DFT results

Ba2PBr (R-3m); r2SCAN+rVV10; cell volume (hexagonal axes) 442.1 Å³; number of formula units Z 3
ordered ZnS₀.₅Se₀.₂₅Te₀.₂₅ (P3m1); PBEsol; volume of the conventional unit cell 176.7 Å³; number of atoms in the cell 8; volume per atom 22.09 Å³
Cs₇O₂I₃ (Cmmm); r2SCAN+rVV10; unit-cell volume (Z = 2) 968.9 Å³
CH₃F (P2₁/c); PET-OMat-S+D3(BJ) (machine-learned potential); unit cell volume 184.0 Å³; number of atoms in the cell 20; volume per atom 9.200 Å³
Hf₄Mo (R3̄m); PBEsol; cell volume V (hexagonal axes) 299.5 Å³; number of atoms in the cell 15
LaYCo2O6 (Cm); r2SCAN+U; volume of the unit cell 213.0 Å³; number of formula units Z 2
SrCu₂Si (P6₃/mmc); r²SCAN; cell volume (Z = 2) 156.2 Å³
Rh3CdIn2 (P4/mmm); r²SCAN; unit-cell volume 98.10 Å³; number of formula units Z 1; volume per atom 16.35 Å³
Sr2AuSb (Fm-3m); optB86b-vdW; cell volume V (16 atoms) 478.5 Å³; volume per atom 29.90 Å³
Co3Ir (P-6m2); PET-OMat-S (machine-learned potential); unit cell volume 48.31 Å³; number of formula units Z 1
LiCu₂ (P6/mmm); PET-OMat-S (machine-learned potential); cell volume V 37.98 Å³; number of formula units Z 1
Pd₄CdAg₂ (Immm); r²SCAN; cell volume (14 atoms) 225.5 Å³